DFT results

[r2SCAN+rVV10] NaGaGeTe3 (Cmcm): EFG V_zz (Na) = 0.30 ×10²¹ V/m², η_Q(Na) = 0.20, absolute value of the nuclear quadrupole coupling constant of sodium = 0.762 MHz, maximum sodium nuclear quadrupole resonance (NQR) frequency = 0.384 MHz, EFG V_zz (Ga) = -4.69 ×10²¹ V/m², η_Q(Ga) = 0.59
[DFT-r2SCAN] Sc₂TiPd₃ (Cmmm): EFG V_zz (Sc) = -0.95 ×10²¹ V/m², η_Q(Sc) = 0.92, absolute value of the nuclear quadrupole coupling constant of scandium = 5.07 MHz, maximum scandium nuclear quadrupole resonance (NQR) frequency = 0.988 MHz, EFG V_zz (Ti) = 1.59 ×10²¹ V/m², η_Q(Ti) = 0.18
[DFT-r2SCAN] Y₂Co₅Ge₄ (Fmmm): EFG V_zz (Y) = 2.24 ×10²¹ V/m², η_Q(Y) = 0.13, EFG V_zz (Ge) = 12.2 ×10²¹ V/m², η_Q(Ge) = 0.70, absolute value of the nuclear quadrupole coupling constant of germanium = 57.7 MHz, maximum germanium nuclear quadrupole resonance (NQR) frequency = 9.23 MHz
[DFT-r2SCAN] TiRhGe (P6̄2m): EFG V_zz (Ti) = 0.54 ×10²¹ V/m², η_Q(Ti) = 0.36, absolute value of the nuclear quadrupole coupling constant of titanium = 3.24 MHz, maximum titanium nuclear quadrupole resonance (NQR) frequency = 0.685 MHz, EFG V_zz (Rh) = -1.36 ×10²¹ V/m², η_Q(Rh) = 0.54
[DFT-r2SCAN] YMnGa₆ (P4/mmm): EFG V_zz (Y) = 5.65 ×10²¹ V/m², η_Q(Y) = 0.00, EFG V_zz (Mn) = -4.35 ×10²¹ V/m², η_Q(Mn) = 0.00, absolute value of the nuclear quadrupole coupling constant of manganese = 34.7 MHz, maximum manganese nuclear quadrupole resonance (NQR) frequency = 10.4 MHz
[DFT-r2SCAN] Sr₂PdAu₂ (C2/m): EFG V_zz (Pd) = 7.73 ×10²¹ V/m², η_Q(Pd) = 0.40, absolute value of the nuclear quadrupole coupling constant of palladium = 123 MHz, maximum palladium nuclear quadrupole resonance (NQR) frequency = 35.9 MHz
[DFT-r2SCAN] KCo₂In₉ (P6/mmm): EFG V_zz (K) = -0.19 ×10²¹ V/m², η_Q(K) = 0.00, absolute value of the nuclear quadrupole coupling constant of potassium = 0.276 MHz, maximum potassium nuclear quadrupole resonance (NQR) frequency = 0.138 MHz, EFG V_zz (Co) = 0.55 ×10²¹ V/m², η_Q(Co) = 0.00
[DFT-r2SCAN] Ca2HfS4 (Cmmm): EFG V_zz (Ca) = -1.13 ×10²¹ V/m², η_Q(Ca) = 0.32, absolute value of the nuclear quadrupole coupling constant of calcium = 1.12 MHz, maximum calcium nuclear quadrupole resonance (NQR) frequency = 0.237 MHz, EFG V_zz (Hf) = 6.09 ×10²¹ V/m², η_Q(Hf) = 0.85